First-principles data

[r²SCAN+rVV10+SOC] CsK₂InCl₆ [R3, #146]: unit-cell volume (hexagonal axes, Z = 3) = 1005 Å³, volume per atom = 33.50 Å³